First-principles data

- InP: GGA-PBEsol electron effective mass 0.05 m_0; vs observed: electron mass 0.077 m_e (conductivity)
- TlBiSe$_2$ (R$\bar{3}$m): GGA-PBE (remark: doubtful: the gap is so narrow that the bands may be inverted) electron effective mass 0.10 m_0
- Pb$_3$SnSe$_3$I$_2$ (R3m): r²SCAN+rVV10 electron effective mass 0.36 m_0
- BiBO$_3$ (R$\bar{3}$c): r²SCAN electron effective mass 0.88 m_0
- α-MoO3 (Pnma): r²SCAN+D4 electron effective mass 1.09 m_0
- CaCdHg6S8 (P-42m), at 4 GPa: GLLB-SC electron effective mass 0.11 m_0
- WMoSeS$_3$ (P3m1): r²SCAN+D4 electron effective mass 0.52 m_0
- ZnTe, -1% isotropic strain within the (110) plane: rSCAN electron effective mass 0.12 m_0; vs observed: unstrained ZnTe (F-43m): electron mass 0.124 m_e
- HfNiGe (F$\bar{4}$3m), -2.4% isotropic strain within the (001) plane: GGA-PBEsol electron effective mass 0.64 m_0
- zinc-blende SiC, +1.5% isotropic strain within the (110) plane: GGA-PBEsol electron effective mass 0.29 m_0; vs observed: unstrained SiC (zincblende, F-43m): electron mass 0.31 m_e
- ScInS$_2$ (R$\bar{3}$m): r²SCAN electron effective mass 0.89 m_0
- cubic BAs (F$\bar{4}$3m), +3% axial strain in the [111] direction: GGA-PBEsol electron effective mass 0.31 m_0
- MgGeN$_2$ (R$\bar{3}$m): GLLB-SC electron effective mass 0.45 m_0
- ZnBe$_2$N$_2$ (I4/mmm): r²SCAN electron effective mass 0.55 m_0
- hexagonal La$_2$O$_2$S, +3% isotropic strain within the (0001) plane: PW91 electron effective mass 1.00 m_0
- rutile MgF$_2$ (P4$_2$/mnm), [001] axis strained by +2%, remaining dimensions unchanged: GGA-PBEsol electron effective mass 0.52 m_0
- LiAgIn2Te4 (I-4): GGA-PBEsol electron effective mass 0.10 m_0
- Li$_2$CP$_2$ (I4/mmm): LDA (remark: doubtful) electron effective mass 0.27 m_0
- Ga2AlP3 (I-4m2): LDA (remark: doubtful) electron effective mass 0.35 m_0
- B2NP (I-42d): GFN1-xTB (tight binding) electron effective mass 0.69 m_0
- In$_2$AlN$_3$ (P$\bar{3}$m1), +2.4% axial strain in the [0001] direction: GGA-PBE electron effective mass 0.11 m_0
- 2H-Si: SCC-DFTB (tight binding) electron effective mass 0.10 m_0; vs observed: Si (phase not stated): electron mass 0.19 m_e (light electrons (smaller of two masses))
- Cd$_2$SSe (P$\bar{4}$m2), +2% axial strain in the [001] direction: rev-vdW-DF2 electron effective mass 0.07 m_0
- PbSe, sheet: optB88-vdW electron effective mass 0.13 m_0